First-principles data

formula  symmetry  method  isotropic Eliashberg Tc (r2SCAN) [K]  experiment
niobium tin carbide MAX phase  No. 194  isotropic Eliashberg theory in r²SCAN  1.1  superconducting temperature = 7.8 K